DFT results

ZrHf2S in Cmcm; HSE; unit cell volume: 304.2 Å³; number of atoms in the cell: 16
Mo₂W in P-3m1, No. 164; r²SCAN; unit cell volume (3 atoms): 47.34 Å³
Mg₅P₄Sr in P-3m1, No. 164; r²SCAN; unit cell volume: 212.0 Å³; number of formula units Z: 1
Rb2PdCl3I in Amm2; LAK; unit cell volume: 483.2 Å³; number of atoms in the cell: 14